Calculated properties

According to PBEsol+DMFT, W3TiSe8 in P-6m2 has an electronic heat capacity coefficient γ of 2.88 mJ/(mol K²). According to r2SCAN, YIrSi in P21/c has an energy above hull of 23 meV/atom, a cohesive energy of 6.42 eV/atom, a states at Fermi level of 0.28 per eV per atom, an unenhanced Sommerfeld coefficient of 1.98 mJ/(mol K²), a density of 9.18 g/cm³ and a formation energy with spin-orbit coupling of -1.110 eV/atom. According to r²SCAN, harmonic, Be<sub>2</sub>Co<sub>4</sub>GeSi in P4/mmm has a ratio of the lowest phonon gap's upper edge to its lower (1 if there is no gap) by r2SCAN of 1.09, a zero-point energy by r2SCAN of 55.2 meV per atom, a vibrational entropy at 298 K by r2SCAN of 160.8 J/(mol K) and a harmonic heat capacity per volume at 298 K by r2SCAN of 3.54 MJ/(m³·K). At the r2SCAN level, scheelite-type BaO<sub>4</sub>W (started as I41/a) shows a lowest optical phonon at the zone centre (negative if imaginary) of 61.49 cm⁻¹, a mean linear thermal expansion coefficient at 300 K of 11.51 10⁻⁶/K, a mean Grüneisen parameter at 300 K of 1.142, a heat capacity at constant pressure at 300 K of 117.42 J/(mol K) and an entropy at 298.15 K of 153.84 J/(mol K). As measured, it has a linear thermal expansion coefficient of 23 10⁻⁶/K (tetragonal, along c), a heat capacity of 133.8 J/(mol K) (298 K) and a standard entropy of 154.1 J/(mol K) (298 K). According to r2SCAN, AgAu<sub>2</sub>Zn<sub>5</sub> in I4/mmm has an energy above hull of 56 meV/atom, a cohesive energy of 2.25 eV/atom, a states at Fermi level of 0.23 per eV per atom, an unenhanced Sommerfeld coefficient of 4.24 mJ/(mol K²), a density of 11.26 g/cm³ and a formation energy with spin-orbit coupling of -0.119 eV/atom. According to PBEsol+DMFT, a (001)-cut slab of Cu<sub>2</sub>NiTi (about 10 Å thick ({001} on the underlying tetragonal axes), with Al for the outermost Cu) has an electronic heat capacity coefficient γ of 5.956 mJ/(mol K²). At the r²SCAN, harmonic, at constant volume level, CoGa<sub>2</sub>V in Pnma shows a harmonic heat capacity at 298 K by r2SCAN of 92.8 J/(mol K). At the PBEsol+DMFT level, HfVNb2N2 in Amm2 shows an electronic heat capacity coefficient γ of 13.212 mJ/(mol K²). At the PBEsol+DMFT level, AlFe<sub>3</sub>V<sub>2</sub> (101) in P4/mmm (10.8 Å film) shows an electronic heat capacity coefficient γ of 31.824 mJ/(mol K²). According to PBEsol+DMFT, IrNi5 in Amm2 has an electronic heat capacity coefficient γ of 61.38 mJ/(mol K²). At the r2SCAN level, CdHgSTe in R3m shows a lowest optical phonon at the zone centre (negative if imaginary) of 21.01 cm⁻¹, a mean linear thermal expansion coefficient at 300 K of 8.778 10⁻⁶/K, a mean Grüneisen parameter at 300 K of 0.930, a heat capacity at constant pressure at 300 K of 96.80 J/(mol K) and an entropy at 298.15 K of 185.88 J/(mol K). According to a learned potential, harmonic, at constant volume, without any electrons' part, on a structure that the potential relaxed and DFT didn't, Ca<sub>2</sub>Nb<sub>2</sub>O<sub>7</sub> in Pna2<sub>1</sub> has a harmonic heat capacity at 298 K by a learned potential of 212 J/(mol K). When Ca2Nb2O7 (phase not stated) is measured, the heat capacity is 218.1 J/(mol K) (298.15 K). According to r2SCAN, Au<sub>2</sub>Ni<sub>4</sub>Sn<sub>7</sub> in C2/m has an energy above hull of 27 meV/atom, a cohesive energy of 3.88 eV/atom, a states at Fermi level of 0.34 per eV per atom, an unenhanced Sommerfeld coefficient of 10.5 mJ/(mol K²), a density of 9.66 g/cm³ and a formation energy with spin-orbit coupling of -0.164 eV/atom. At the r²SCAN, harmonic level, wolframite-type NbO<sub>4</sub>Sc in P2/c shows a ratio of the lowest phonon gap's upper edge to its lower (1 if there is no gap) by r2SCAN of 1, a zero-point energy by r2SCAN of 70.6 meV per atom and a vibrational entropy at 298 K by r2SCAN of 103.2 J/(mol K). At the r2SCAN level, Pd<sub>13</sub>Pt<sub>3</sub> in Amm2 shows an energy above hull of 4 meV/atom, a cohesive energy of 4.41 eV/atom, a states at Fermi level of 1.37 per eV per atom, an unenhanced Sommerfeld coefficient of 51.8 mJ/(mol K²), a density of 13.6 g/cm³ and a formation energy with spin-orbit coupling of -0.020 eV/atom. According to r2SCAN, V4W5Mo4 in C2/m has an energy above hull of 29 meV/atom, a cohesive energy of 6.32 eV/atom, a states at Fermi level of 0.46 per eV per atom, an unenhanced Sommerfeld coefficient of 14.2 mJ/(mol K²), a density of 12.83 g/cm³ and a formation energy with spin-orbit coupling of -0.075 eV/atom.